Simulation summary

According to PET-MAD-S 1.6+D3(BJ) (machine-learned potential), CuPt-ordered In2PAs (R3m) has a cell volume (hexagonal axes) of 319.7 Å³ and a number of atoms in the cell of 12. According to DFT-r2SCAN, orthorhombic ZrTiNbPd (#35) has a cell volume of 143.0 Å³, a number of formula units Z of 2 and a volume per atom of 17.88 Å³. According to PET-OMAD-S (machine-learned potential), RuMo3Si8 (Cmmm) has a cell volume (24 atoms) of 357.2 Å³. According to MACE-MPA-0 (machine-learned potential), trigonal Be3ZnS3Se (#156) has a cell volume (8 atoms) of 134.4 Å³. According to SG4, Cs2CeI6 (P-3m1) has a cell volume of 410.8 Å³ and a number of atoms in the cell of 9. According to DFT-r2SCAN, YIr2GaB (Cmcm) has a cell volume of 325.8 Å³ and a number of formula units Z of 4. According to HISS, Pd7Cd (Fm-3m) has a cell volume (32 atoms) of 491.9 Å³. At the DFT-PBE level, ZrSiS (P4/nmm) shows a cell volume of 102.7 Å³, a number of atoms in the cell of 6 and a volume per atom of 17.12 Å³. According to DFT-HSE06, Al4AsBi3 (R3m) has a cell volume (hexagonal axes, 24 atoms) of 710.2 Å³. According to r²SCAN+rVV10, Sr2InGaSe5 (Cmc21) has a cell volume (36 atoms) of 942.1 Å³. At the r²SCAN+rVV10 level, tetragonal Ta2WReS2 (#99) shows a cell volume (Z = 1) of 97.68 Å³ and a volume per atom of 16.28 Å³. According to SevenNet-l3i5 (machine-learned potential), Ca5MgIr2O12 (P1) has a cell volume (20 atoms) of 274.1 Å³. According to DFT-HSE06, cubic HgHfF6 (#225) has a cell volume of 632.7 Å³ and a number of formula units Z of 4. According to PET-MAD-S 1.6 (machine-learned potential), N-Nb2O5 has a cell volume of 1580 Å³, a number of formula units Z of 16 and a volume per atom of 14.11 Å³. At the r²SCAN+D3(BJ) level, C2H4Sb4 (P21/c) shows a cell volume (40 atoms) of 717.9 Å³. At the DFT-r2SCAN level, bcc Sn shows a cell volume (2 atoms) of 53.66 Å³.